We ran DFT (r2SCAN) on tetragonal Fe5Pd in P4/nmm and found that its cell volume (Z = 2) is 148.8 Å³ and its volume per atom is 12.40 Å³.
When cubic Pd3Zr in Pm-3m is calculated with WC, the cell volume is 62.96 Å³ and the number of atoms in the cell is 4.
When cubic BiCa2O6Sc in Fm-3m is calculated with LAK, the cell volume (40 atoms) is 556.6 Å³.
When hexagonal CFO3RbSr in P-6m2 is calculated with vdW-DF3-opt2, the cell volume (7 atoms) is 115.2 Å³ and the volume per atom is 16.46 Å³.
We ran WC on orthorhombic Al3Cu2PdScZr2 in Amm2 and found that its cell volume (18 atoms) is 300.3 Å³.
We ran hybrid DFT (HSE06) on rhombohedral Bi2CaO6Zr in R3 and found that its cell volume (hexagonal axes, 30 atoms) is 457.7 Å³.
When rhombohedral gallium antimonide (GaSb) in R-3m is calculated with DFT (LDA), the cell volume (hexagonal axes) is 334.6 Å³ and the number of formula units Z is 6.
When orthorhombic B3CsGeO7 in Pna2_1 is calculated with r²SCAN+D3, the cell volume is 649.4 Å³ and the number of formula units Z is 4.